WBe<sub>22</sub> (space group Fd-3m) | r2SCAN | modulus of rigidity 162 GPa | modulus of elasticity in tension 349 GPa | Poisson's ratio 0.07 | D<sub>calc</sub> 3.29 g/cm³ | incompressibility K 137 GPa | universal anisotropy 0.01; vs lab value: density = 3.225 g/cm³ (X-ray density)
InAl<sub>4</sub>Te<sub>7</sub> (space group Pmn2<sub>1</sub>), Ga<sub>In</sub>, 1 out of 4 | HSE06 | computed maximum bandgap in the neighbourhood of the Fermi energy 1.544 eV | computed E<sub>LUMO</sub> − E<sub>HOMO</sub> 0.000 eV
SrZnSn(PO<sub>4</sub>)<sub>2</sub> (space group P-1) | r2SCAN | Zn 3d electron count per atom (filled states) 9.9 | centroid of the occupied Zn 3d PDOS (E<sub>VBM</sub> = 0) -5.10 eV | Sn 5s electron count per atom (filled states) 1.6 | centroid of the occupied Sn 5s PDOS (E<sub>VBM</sub> = 0) -3.59 eV | Sn 5p electron count per atom (filled states) 1.2 | centroid of the occupied Sn 5p PDOS (E<sub>VBM</sub> = 0) -3.31 eV
B<sub>3</sub>AlP<sub>3</sub>As (space group Amm2), at 3 GPa | HSE12 | computed E<sub>g</sub> (direct) 1.014 eV
Fe7Co (space group Im-3m) | r2SCAN | largest phonon frequency in the Brillouin zone 315 1/cm | arithmetic mean of the phonon frequencies 225 1/cm | Θ<sub>D</sub> from the first moment of the phonon DOS 431 K | largest gap in the phonon spectrum 0 1/cm | phonon zero-point energy E<sub>ZP</sub> 41.8 meV per atom | specific isochoric heat capacity c<sub>v</sub> at T = 298 K 0.400 J/(g K)
Cs<sub>4</sub>Rb<sub>2</sub>Zn<sub>2</sub>O<sub>5</sub> (space group C2/m) | r2SCAN | Cs 5p electron count per atom (filled states) 5.9 | centroid of the occupied Cs 5p PDOS (E<sub>VBM</sub> = 0) -8.52 eV | Rb 4p electron count per atom (filled states) 6.0 | centroid of the occupied Rb 4p PDOS (E<sub>VBM</sub> = 0) -10.76 eV | Zn 3d electron count per atom (filled states) 9.9 | centroid of the occupied Zn 3d PDOS (E<sub>VBM</sub> = 0) -5.10 eV
RbTl<sub>2</sub>PuI<sub>6</sub> (space group R3) | r2SCAN+rVV10 shifted to the HSE06 gap | computed blueshift of the absorption onset from the bandgap 0.75 eV | direct absorption edge (α = 10 μm⁻¹) 4.77 eV | α<sub>direct</sub> at λ = 589 nm 0.00 per μm | ideal solar cell efficiency for a 0.5 μm thick absorber with direct absorption only 4.2 %
HfZrO4 (space group Pc), Al on Hf's site next to a vacancy of O, an ordered alloy | r2SCAN | binding energy of the complex (> 0 is attractive) for Al<sub>Hf</sub><sup>0</sup> + V<sub>O</sub><sup>2+</sup> ⇌ (Al<sub>Hf</sub>-V<sub>O</sub>)<sup>2+</sup> 0.77 eV | binding energy of the complex (> 0 is attractive) for Al<sub>Hf</sub><sup>1-</sup> + V<sub>O</sub><sup>2+</sup> ⇌ (Al<sub>Hf</sub>-V<sub>O</sub>)<sup>1+</sup> 1.15 eV | binding energy of the complex (> 0 is attractive) for Al<sub>Hf</sub><sup>1-</sup> + V<sub>O</sub><sup>1+</sup> ⇌ (Al<sub>Hf</sub>-V<sub>O</sub>)<sup>0</sup> 0.86 eV | binding energy of the complex (> 0 is attractive) for Al<sub>Hf</sub><sup>1-</sup> + V<sub>O</sub><sup>0</sup> ⇌ (Al<sub>Hf</sub>-V<sub>O</sub>)<sup>1-</sup> 0.40 eV | binding energy of the complex (> 0 is attractive) for Al<sub>Hf</sub><sup>1-</sup> + V<sub>O</sub><sup>2-</sup> ⇌ (Al<sub>Hf</sub>-V<sub>O</sub>)<sup>3-</sup> -0.25 eV
PrOBr (space group P4/nmm), holes in the valence band | r2SCAN + spin-orbit coupling | thermoelectric power (TEP) at 300 K with doping of 1e+18 per cubic centimetre 639 μV K⁻¹ | thermoelectric power (TEP) at 300 K with doping of 1e+19 per cubic centimetre 443 μV K⁻¹ | thermoelectric power (TEP) at 300 K with doping of 1e+20 per cubic centimetre 258 μV K⁻¹ | thermoelectric power (TEP) at 300 K with doping of 1e+21 per cubic centimetre 103 μV K⁻¹
trigonal Se (space group P3<sub>1</sub>21), applied [11-20]–[0001] shear of +3% | SCAN+rVV10 (remark: doubtful: it relaxed to a cell whose proportions differ from the given one's by over 8%) | effective mass of electrons 0.21 m₀
La<sub>3</sub>Mg<sub>4</sub>Sn<sub>4</sub> (space group Immm) | r2SCAN | incompressibility K 50.3 GPa
amorphous hafnium scandium oxide (Hf<sub>0.64</sub>Sc<sub>0.36</sub>O<sub>1.82</sub>) | r2SCAN+rVV10 (remark: a learned potential made the glass; this method failed its lab check; its conductivities tend to be low) | thermal conductivity (Allen-Feldman, 100 K) 0.414 W/m·K | thermal conductivity (Allen-Feldman, 150 K) 0.589 W/m·K | thermal conductivity (Allen-Feldman, 200 K) 0.720 W/m·K | thermal conductivity (Allen-Feldman, 250 K) 0.814 W/m·K | thermal conductivity (Allen-Feldman, 400 K) 0.963 W/m·K | thermal conductivity (Allen-Feldman, 500 K) 1.01 W/m·K